Simulation summary

C<sub>4</sub>H<sub>5</sub>IN<sub>2</sub>O (space group P-1, triclinic), at p = 2 GPa by r2SCAN+D3(BJ) -> hole effective mass m<sub>h</sub>* harmonically averaged over directions 2.430 m_0
BaSrMgSi<sub>2</sub>O<sub>7</sub> (space group P2<sub>1</sub>, monoclinic) by r2SCAN -> second-order elastic constant C<sub>46</sub> 0.5 GPa